Calculations on 4H-Au (P63/mmc) with GGA-PBEsol yield a unit-cell volume (4 atoms) of 69.19 Å³.
Calculations on Ca5Ni9P7 (P-6) with r²SCAN yield a unit-cell volume (21 atoms) of 323.8 Å³ and a volume per atom of 15.42 Å³.
With r²SCAN, we obtain for orthorhombic Mg-Au compound MgAu5 (Cmmm) a unit-cell volume (12 atoms) of 208.6 Å³ and a volume per atom of 17.38 Å³.
Calculations on monoclinic Li2WO3(TeO3) (P21/c) with r2SCAN+rVV10 yield a unit-cell volume (40 atoms) of 477.2 Å³ and a volume per atom of 11.93 Å³.
With GGA-PBEsol, we obtain for orthorhombic Fe-Ir-Ni compound FeIr3Ni2 (Cmmm) a unit-cell volume (12 atoms) of 148.4 Å³.
With LAK, we obtain for fcc Ir (Fm-3m) a unit-cell volume of 58.48 Å³ and a number of atoms in the cell of 4.
With GGA-PBEsol, we obtain for orthorhombic Ca-Au-Ga compound CaAuGa (Imm2) a unit-cell volume of 250.0 Å³ and a number of formula units Z of 4.
Calculations on monoclinic HfSnS3Se (Cm) with rev-vdW-DF2 yield a unit-cell volume of 282.9 Å³ and a number of atoms in the cell of 12.
With r²SCAN, we obtain for orthorhombic Ni9CdInSnN3 (Amm2) a unit-cell volume (Z = 2) of 338.7 Å³.
With PET-OMAD-S+D3(BJ) (machine-learned potential), we obtain for HfTiSnO6 (P312) a unit-cell volume (9 atoms) of 100.9 Å³.
With GGA-PBEsol, we obtain for tetragonal Ta-V-Ir compound TaVIr2 (I4mm) a unit-cell volume (32 atoms) of 466.9 Å³.
With r²SCAN, we obtain for monoclinic MnAuSe4 (manganese gold selenide) (P2/m) a unit-cell volume (Z = 1) of 139.6 Å³.
With GGA-PBEsol, we obtain for monoclinic GeSiO4 (P2) a unit-cell volume of 238.0 Å³, a number of formula units Z of 3 and a volume per atom of 13.22 Å³.
Calculations on Y3TiO6 (P-1) with r2SCAN+U yield a unit-cell volume (40 atoms) of 555.6 Å³.
With PET-OMat-S (machine-learned potential), we obtain for Mg2MnSe3 (Imm2) a unit-cell volume (Z = 2) of 317.5 Å³.
Calculations on orthorhombic OsSb2 (osmium antimonide) (Pnnm) with GGA-PBEsol yield a unit-cell volume (Z = 2) of 127.7 Å³.
With HSEsol, we obtain for tetragonal Ag2WS4 (silver tungsten sulfide) (I-42m) a unit-cell volume of 347.8 Å³ and a number of atoms in the cell of 14.
Calculations on triclinic HgTeO3 (P-1) with r²SCAN yield a unit-cell volume (Z = 4) of 317.6 Å³ and a volume per atom of 15.88 Å³.
Calculations on rhombohedral ZnCN2 (R-3m) with HSE06 yield a unit-cell volume (hexagonal axes) of 129.7 Å³, a number of formula units Z of 3 and a volume per atom of 10.81 Å³.
With GGA-PBEsol, we obtain for BiGaO3 (R3c) a unit-cell volume (hexagonal axes) of 361.2 Å³ and a number of atoms in the cell of 30.
Calculations on cubic NaLiS (sodium lithium sulfide) (P213) with vdW-DF3-opt2 yield a unit-cell volume of 242.5 Å³ and a number of atoms in the cell of 12.
Calculations on monoclinic W-Mo-Ru compound W16Mo15Ru (Cm) with r²SCAN yield a unit-cell volume of 1006 Å³ and a number of formula units Z of 2.
Calculations on rhombohedral InGa4PSb4 (R3m) with optPBE-vdW yield a unit-cell volume (hexagonal axes) of 893.8 Å³ and a number of formula units Z of 3.
With PET-OMAD-S (machine-learned potential), we obtain for monoclinic ZnSnN2 (zinc tin nitride) (Cm) a unit-cell volume of 108.2 Å³ and a number of formula units Z of 2.